Simulation summary

| formula | space group | method | result |
|---|---|---|---|
| ScRa2O3F | I4mm, #107 | r2SCAN | first moment of the normalized radium partial phonon density of states 82 cm⁻¹; first moment of the normalized scandium partial phonon density of states 294 cm⁻¹; first moment of the normalized oxygen partial phonon density of states 339 cm⁻¹; first moment of the normalized fluorine partial phonon density of states 191 cm⁻¹ |
| Cr3ScMg2Se8 | R-3m, #166 | r2SCAN | first moment of the normalized magnesium partial phonon density of states 247 cm⁻¹; first moment of the normalized scandium partial phonon density of states 204 cm⁻¹; first moment of the normalized chromium partial phonon density of states 215 cm⁻¹; first moment of the normalized selenium partial phonon density of states 150 cm⁻¹ |
| Rh3ScC | Pm-3m, #221 | r2SCAN | first moment of the normalized scandium partial phonon density of states 187 cm⁻¹; first moment of the normalized rhodium partial phonon density of states 141 cm⁻¹; first moment of the normalized carbon partial phonon density of states 520 cm⁻¹ |
| HfGeTe | P4/nmm, #129 | r2SCAN+rVV10 | first moment of the normalized hafnium partial phonon density of states 121 cm⁻¹; first moment of the normalized germanium partial phonon density of states 164 cm⁻¹; first moment of the normalized tellurium partial phonon density of states 135 cm⁻¹ |
| CuAsTe3 | Cmc21 | r2SCAN+rVV10 | first moment of the normalized copper partial phonon density of states 134 cm⁻¹; first moment of the normalized arsenic partial phonon density of states 104 cm⁻¹; first moment of the normalized tellurium partial phonon density of states 101 cm⁻¹ |
| SnGe | F-43m, #216 | r2SCAN | phonon band centre 152 cm⁻¹; Debye characteristic temperature from the first moment of the phonon spectrum 291 K; maximum phonon gap width Δω_max 11 cm⁻¹; zero-point vibrational energy 28.2 meV/atom; mass-specific isochoric heat capacity at 298 K 0.247 kJ/(kg K) |
| Ru2CaBa3O9 | P-3m1, #164 | r2SCAN | first moment of the normalized barium partial phonon density of states 100 cm⁻¹; first moment of the normalized calcium partial phonon density of states 270 cm⁻¹; first moment of the normalized ruthenium partial phonon density of states 261 cm⁻¹; first moment of the normalized oxygen partial phonon density of states 388 cm⁻¹ |
| Ta2O5 | Cm | r2SCAN | first moment of the normalized tantalum partial phonon density of states 181 cm⁻¹; first moment of the normalized oxygen partial phonon density of states 476 cm⁻¹ |
| CaV2O10P2 | Fdd2, #43 | r2SCAN+U | first moment of the normalized calcium partial phonon density of states 179 cm⁻¹; first moment of the normalized vanadium partial phonon density of states 323 cm⁻¹; first moment of the normalized phosphorus partial phonon density of states 644 cm⁻¹; first moment of the normalized oxygen partial phonon density of states 508 cm⁻¹ |
| BiAgY4S8 | R3m, #160 | r2SCAN+rVV10 | first moment of the normalized silver partial phonon density of states 67 cm⁻¹; first moment of the normalized yttrium partial phonon density of states 146 cm⁻¹; first moment of the normalized bismuth partial phonon density of states 82 cm⁻¹; first moment of the normalized sulfur partial phonon density of states 224 cm⁻¹ |
| Bi4Ba10O3 | I4/mmm, #139 | r2SCAN+rVV10 | first moment of the normalized barium partial phonon density of states 76 cm⁻¹; first moment of the normalized bismuth partial phonon density of states 61 cm⁻¹; first moment of the normalized oxygen partial phonon density of states 233 cm⁻¹ |
| VNb6Rb2Cl18 | R-3, #148 | r2SCAN+U | first moment of the normalized rubidium partial phonon density of states 60 cm⁻¹; first moment of the normalized niobium partial phonon density of states 212 cm⁻¹; first moment of the normalized vanadium partial phonon density of states 172 cm⁻¹; first moment of the normalized chlorine partial phonon density of states 199 cm⁻¹ |